First-principles data

1. ScGaO₃ [R3̄], calculated at 600 K: r2SCAN meta-GGA third-order anharmonic force in classically sampled thermal configurations as a percent of the harmonic force 20, four-phonon percentage of the total scattering rate of heat-carrying phonons 9, off-diagonal contribution to lattice thermal conductivity in percent 16